Simulation summary

We ran PBEsol on W5MoNi2 in P-4m2 and found that its volume of the conventional unit cell is 115.0 Å³ and its number of atoms in the cell is 8. When Li5Cr8Mo3O19 in P1 is calculated with r2SCAN+U, the volume of the unit cell is 347.9 Å³ and the number of formula units Z is 1. We ran r2SCAN on IrCoGe in P4/nmm and found that its volume of the conventional unit cell (6 atoms) is 80.38 Å³. We ran r2SCAN+rVV10 on Sc3Cu4Si4 in Immm and found that its cell volume V (22 atoms) is 325.4 Å³. When InBNSb in P3m1 is calculated with LDA, the conventional cell volume is 66.43 Å³, the number of atoms in the cell is 4 and the volume per atom is 16.61 Å³. When ScGaN2 in Imma is calculated with PBEsol, the conventional cell volume is 331.3 Å³, the number of formula units Z is 8 and the volume per atom is 10.35 Å³. We ran BEEF-vdW on hydrophilite (calcium dichloride) and found that its cell volume V is 177.2 Å³ and its number of formula units Z is 2. When WMo8 in I4/mmm is calculated with r2SCAN, the unit cell volume is 282.1 Å³ and the number of atoms in the cell is 18. When CrB-type nickel monoboride is calculated with LDA, the conventional cell volume is 61.09 Å³, the number of formula units Z is 4 and the volume per atom is 7.636 Å³. We ran vdW-DF-C09 on TaVSe5 in P-1 and found that its conventional cell volume is 302.2 Å³ and its number of atoms in the cell is 14. When LiLaZr2N4 in Cmcm is calculated with r2SCAN, the unit cell volume (Z = 4) is 402.9 Å³. When rocksalt scandium monosulphide in Fm-3m is calculated with PBE, the unit cell volume is 141.6 Å³, the number of atoms in the cell is 8 and the volume per atom is 17.70 Å³.